Calculated properties

SrSnSeS (space group Pmm2) | r²SCAN + SOC (remark: The undoped crystal's own electrons and holes change the coefficient by 10 μV/K or more up to 10¹⁸ per cm³ at 600 K and up to 10¹⁹ at 900 K, and the second set's often at heavier doping and lower temperature too. Those values hang on the gap, and on giving electrons and holes the same relaxation time. r2SCAN usually makes a gap too narrow. HSE06 gives these bands a gap of 0.47 eV) | intrinsic thermopower at 300 K: 133 uV/K | intrinsic thermopower at 600 K: 100 uV/K | intrinsic thermopower at 900 K: 87 uV/K